Computed values

1. NaMgCrF6 in P-31c: HSE06 largest unsigned sphere-projected magnetic moment among chromium sites 2.44 μB
2. tetragonal ordered MgSn<sub>0.5</sub>Si<sub>0.5</sub>N<sub>2</sub> in I-42m, no. 121: r2SCAN rigidity modulus 87 GPa, modulus of elasticity 221 GPa
3. monoclinic PdKCsICl<sub>3</sub> in Pm, no. 6: PBEsol (remark: doubtful) electron effective mass 0.89 m_0
4. Lu4Zr3O12 in P-1: DD-r2SCANH with spin-orbit coupling minimum direct energy gap less the fundamental gap with the dielectric-dependent hybrid DD-r²SCANH 0.11 eV
5. monoclinic AuSr<sub>2</sub>As<sub>2</sub> in C2/m, no. 12: r2SCAN+rVV10 cell volume per atom 26.2 A^3/atom
6. MgTaF6 in P-1: r2SCAN mean Bader atomic volume of magnesium 4.5 Å3, mean Bader atomic volume of tantalum 11.3 Å3, mean Bader atomic volume of fluorine 15.5 Å3
7. monoclinic Zn<sub>3</sub>Mn<sub>4</sub>Cr<sub>2</sub>N<sub>3</sub> in C2/c, no. 15: r2SCAN density of electronic states at ε<sub>F</sub> 0.29 per eV per atom
8. tetragonal Ni<sub>4</sub>PdIrGe<sub>4</sub>Si<sub>2</sub> in I4mm, no. 107: HSE06 theoretical E<sub>gap</sub> 0.00 eV
9. monoclinic SnTiF<sub>6</sub> in C2/m, no. 12: r2SCAN F 2p electron count per atom (filled states) 5.5, VBM-referenced center of mass of the occupied F 2p partial DOS -3.99 eV
10. monoclinic VMgN<sub>2</sub> in P2/c, no. 13: r2SCAN theoretical E<sub>gap</sub> 0.15 eV
11. orthorhombic Bi<sub>3</sub>Fe<sub>2</sub>La<sub>7</sub> in Cmmm, no. 65: r2SCAN+rVV10 electric field gradient V<sub>zz</sub> at Fe -3.27 ×10²¹ V/m², Fe quadrupolar asymmetry parameter η<sub>Q</sub> 0.87
12. triclinic C<sub>38</sub>H<sub>30</sub>N<sub>2</sub>O<sub>2</sub> in P-1, no. 2: r2SCAN r²SCAN energy gap without spin-orbit interaction 2.16 eV
13. rhombohedral SnAu<sub>5</sub> in R32, no. 155: PBEsol + spin-orbit coupling ω<sub>p</sub> (E ∥ a) 6.2 eV, c-axis plasma frequency 5.5 eV
14. MgHf3C4 in Pm-3m: HISS DOS near E<sub>F</sub> (about ±0.2 eV) 0.374 states/eV per atom
15. monoclinic CdAg<sub>2</sub>SiTe<sub>3</sub>Se in Cm, no. 8, free carriers (electrons): r2SCAN + spin-orbit coupling (remark: The undoped crystal's own electrons and holes change the coefficient by 10 μV/K or more up to 10¹⁸ per cm³ at 900 K, and the second set's often at heavier doping and lower temperature too. Those values hang on the gap, and on giving electrons and holes the same relaxation time. r2SCAN usually makes a gap too narrow. HSE06 gives these bands a gap of 1.01 eV) peak thermoelectric power factor per relaxation time at 300 K 3.1 ×10¹⁰ W/(m K² s), peak thermoelectric power factor per relaxation time at 600 K 12 ×10¹⁰ W/(m K² s), peak thermoelectric power factor per relaxation time at 900 K 24 ×10¹⁰ W/(m K² s)
16. tetragonal Mo<sub>2</sub>SiP in P4mm, no. 99: HSE06 cell volume per atom 13.6 A^3/atom